{"compound": "monoclinic Sb6SSe4Te4", "space_group": "Cm", "system": "sheet, 2 ML", "method": "PET-MAD-S 1.6+D3(BJ) (machine-learned potential)", "energy of cleavage [J m⁻²]": 0.35}